When orthorhombic copper germanide is calculated with r2SCAN+SOC, the cell volume V (Z = 2) is 99.01 Å³.
When trigonal cesium antimony iodide (P-3m1, trigonal) is calculated with vdW-DF3-opt2, the cell volume V is 624.1 Å³ and the number of formula units Z is 1.
We ran HSE06 on rhombohedral CaAgIn$_{2}$ (R3m, rhombohedral) and found that its cell volume V (hexagonal axes) is 321.9 Å³ and its number of atoms in the cell is 12.
We ran r2SCAN on RbFeO6Cl (P312) and found that its cell volume V (9 atoms) is 121.7 Å³.
We ran MACE-MPA-0 (machine-learned potential) on cubic iridium oxide (Pa-3, cubic) and found that its cell volume V is 122.1 Å³ and its number of formula units Z is 4.
When monoclinic Mg$_{2}$ZnI$_{6}$ (C2/m, monoclinic) is calculated with HSE06+D3, the cell volume V is 623.6 Å³ and the number of formula units Z is 2.
We ran r2SCAN on monoclinic La$_{2}$Ce$_{4}$O$_{11}$ (C2/m, monoclinic) and found that its cell volume V is 1021 Å³ and its number of atoms in the cell is 68.
When MgSc2SiN4 (I-42m) is calculated with r2SCAN, the cell volume V (Z = 2) is 201.2 Å³.
When rhombohedral NiAuF$_{6}$ (R-3, rhombohedral) is calculated with r2SCAN+U, the cell volume V (hexagonal axes) is 301.0 Å³ and the number of formula units Z is 3.
We ran HSE06 on monoclinic Cd$_{4}$Zn$_{2}$SeS$_{3}$Te$_{2}$ (C2, monoclinic) and found that its cell volume V (24 atoms) is 650.5 Å³.
We ran revTPSS on RuNi (P4/nmm) and found that its cell volume V (4 atoms) is 48.07 Å³ and its volume per atom is 12.02 Å³.
We ran HSE06+D3 on monoclinic TmSb$_{15}$Br$_{48}$ (Cm, monoclinic) and found that its cell volume V (Z = 2) is 4014 Å³ and its volume per atom is 31.36 Å³.
We ran PET-OMAD-S (machine-learned potential) on monoclinic In$_{2}$Sc$_{3}$GaN$_{6}$ (Pm, monoclinic) and found that its cell volume V is 136.3 Å³ and its number of atoms in the cell is 12.
We ran PET-OMat-S (machine-learned potential) on monoclinic Sn$_{2}$Si$_{4}$C$_{3}$Ge$_{3}$ (Cm, monoclinic) and found that its cell volume V (24 atoms) is 414.7 Å³.
When CsBi4Te6 (C2/m) is calculated with SCAN, the cell volume V is 3276 Å³ and the number of formula units Z is 8.
We ran r2SCAN on monoclinic CuInSeS (Cc, monoclinic) and found that its cell volume V (16 atoms) is 365.1 Å³.